First-principles data

HSE06 gives Rb3PmHo2Se6 in C2/m (remark: 4f levels left out) a calculated smallest valence-to-conduction band separation at the same k-point of 3.19 eV.
HSE06 predicts that GdC6N9 in Cmcm, #63 has a calculated smallest valence-to-conduction band separation at the same k-point of 4.74 eV.
HSE06 predicts that NaNO in C2/m, #12 has a calculated smallest valence-to-conduction band separation at the same k-point of 3.76 eV.
HSE06+D3 gives CdIn2SnP4 in I-4, #82 a calculated smallest valence-to-conduction band separation at the same k-point of 1.34 eV, a calculated electronic band gap E_g with SOC included of 1.31 eV, a theoretical density of 4.93 g/cc and a decomposition energy (negative if stable) of 7 meV per atom.